Calculated properties

Calculations on LuFe2Si2 (I4/mmm) with HISS yield a volume of the conventional unit cell (Z = 2) of 140.2 Å³.

With PET-OMAD-S (machine-learned potential), we obtain for TaGe2 (P6222) a volume of the unit cell of 142.2 Å³ and a number of atoms in the cell of 9.

With PET-OMAD-S (machine-learned potential), we obtain for Y4AlSb5 (I4/m) a cell volume V of 554.8 Å³ and a number of atoms in the cell of 20.

Calculations on PdPtSe2 (P-3m1) with MACE-MPA-0 (machine-learned potential) yield a cell volume of 77.73 Å³ and a number of atoms in the cell of 4.